Calculations on TlMnIn<sub>2</sub>O<sub>6</sub> [P1, triclinic] with r2SCAN+U yield an electron mass 8° off the [111] direction of 0.24 m_0 and a conduction-band effective mass normal to that direction of 0.26 m_0. With r2SCAN+rVV10, we obtain for ThTeS [Pnma, orthorhombic] an electron m* (∥ b) of 0.67 m_0, an electron effective mass m<sub>e</sub>* along the c direction of 0.77 m_0 and a m<sub>e</sub>* along a of 0.77 m_0. Calculations on InSbSe [Pm, monoclinic] with r2SCAN+rVV10 yield an electron m* (∥ b) of 0.29 m_0, an electron effective mass at 23° from the a axis of 0.30 m_0 and an electron effective mass m<sub>e</sub>* at 23° from the (001) normal of 0.62 m_0. With r²SCAN, we obtain for RbLaF4 [Pnma] an electron m* (∥ b) of 26 m_0. Calculations on TcOF<sub>4</sub> [P6<sub>3</sub>/m, hexagonal] with r2SCAN+rVV10 yield a conduction-band effective mass parallel to the ab plane of 34 m_0. Calculations on SnSO4 [Pnma] with r2SCAN+rVV10 yield a m<sub>e</sub>* along a of 0.66 m_0, an electron m* (∥ b) of 1.1 m_0 and an electron effective mass m<sub>e</sub>* along the c direction of 1.1 m_0. Calculations on Tl2CdGeS4 [I-42m] with r2SCAN+rVV10 yield a conduction-band effective mass parallel to the ab plane of 0.71 m_0 and an electron effective mass m<sub>e</sub>* along the c direction of 0.29 m_0. With r2SCAN+rVV10, we obtain for NdOI [P4/nmm, tetragonal] a conduction-band effective mass parallel to the ab plane of 1.3 m_0 and an electron effective mass m<sub>e</sub>* along the c direction of 1.1 m_0. With r²SCAN, we obtain for LiSb<sub>3</sub>O<sub>4</sub>Br<sub>2</sub> [Amm2, orthorhombic] an electron m* (∥ b) of 0.39 m_0, a m<sub>e</sub>* along a of 0.52 m_0 and an electron effective mass m<sub>e</sub>* along the c direction of 1.3 m_0. Calculations on Rb<sub>3</sub>EuSi<sub>2</sub>O<sub>7</sub> [P6<sub>3</sub>/mmc, hexagonal] with r²SCAN yield a conduction-band effective mass parallel to the ab plane of 8.2 m_0 and an electron effective mass m<sub>e</sub>* along the c direction of 14 m_0. With r2SCAN+rVV10, we obtain for Er<sub>2</sub>SiAt<sub>2</sub> [P-3m1, trigonal] a conduction-band effective mass parallel to the ab plane of 0.22 m_0 and an electron effective mass m<sub>e</sub>* along the c direction of 1.7 m_0. With r2SCAN+rVV10, we obtain for TlMnPuS<sub>3</sub> [P2<sub>1</sub>/m, monoclinic] an electron m* (∥ b) of 5.2 m_0. Calculations on C<sub>6</sub>H<sub>6</sub>BrClKNO<sub>3</sub>S [P2<sub>1</sub>/c, monoclinic] with r2SCAN+rVV10 yield an electron effective mass m<sub>e</sub>* along the c direction of 2.0 m_0 and an electron m* (∥ b) of 3.6 m_0. Calculations on C<sub>13</sub>H<sub>13</sub>BrN<sub>2</sub>O<sub>2</sub> [P2<sub>1</sub>, monoclinic] with r2SCAN+rVV10 yield an electron m* (∥ b) of 1.1 m_0 and a m<sub>e</sub>* along a of 45 m_0. Calculations on Cs2NaTlSb2 [Ibam] with r2SCAN+rVV10 yield a m<sub>e</sub>* along a of 0.43 m_0, an electron effective mass m<sub>e</sub>* along the c direction of 0.64 m_0 and an electron m* (∥ b) of 3.2 m_0. Calculations on Rb3AlO3 [C2/m] with r²SCAN yield an electron effective mass m<sub>e</sub>* at 30° from the (001) normal of 0.39 m_0, an electron m* (∥ b) of 0.39 m_0 and an electron effective mass at 30° from the a axis of 0.45 m_0. With r2SCAN+rVV10, we obtain for PtSe<sub>2</sub> [R-3m, rhombohedral] a conduction-band effective mass parallel to the ab plane of 0.33 m_0 and an electron effective mass m<sub>e</sub>* along the c direction of 0.29 m_0. With r2SCAN+rVV10, we obtain for C<sub>6</sub>H<sub>11</sub>N<sub>3</sub>O<sub>3</sub> [P2<sub>1</sub>, monoclinic] an electron m* (∥ b) of 2.4 m_0, an electron effective mass m<sub>e</sub>* at 12° from the (001) normal of 3.0 m_0 and an electron effective mass at 12° from the a axis of 4.9 m_0. Calculations on Mg3(AsO4)2 [I-4] with r²SCAN yield a conduction-band effective mass parallel to the ab plane of 0.42 m_0 and an electron effective mass m<sub>e</sub>* along the c direction of 0.48 m_0. Calculations on Ba<sub>2</sub>SrWN<sub>4</sub> [Pmn2<sub>1</sub>, orthorhombic] with r²SCAN yield an electron effective mass m<sub>e</sub>* along the c direction of 0.74 m_0, a m<sub>e</sub>* along a of 0.92 m_0 and an electron m* (∥ b) of 2.8 m_0. With r²SCAN, we obtain for K<sub>2</sub>HgF<sub>5</sub> [C2/c, monoclinic] a m<sub>e</sub>* along a of 10 m_0 and an electron m* (∥ b) of 39 m_0. Calculations on K<sub>4</sub>RuO<sub>5</sub> [C2, monoclinic] with r²SCAN yield an electron m* (∥ b) of 5.3 m_0. Calculations on CsSmHgTe3 [Cmcm] with r2SCAN+rVV10 yield a m<sub>e</sub>* along a of 0.22 m_0, an electron effective mass m<sub>e</sub>* along the c direction of 0.35 m_0 and an electron m* (∥ b) of 0.55 m_0. With r²SCAN, we obtain for tetragonal BaPbO3 [I4/mcm] a conduction-band effective mass parallel to the ab plane of 0.42 m_0 and an electron effective mass m<sub>e</sub>* along the c direction of 0.29 m_0.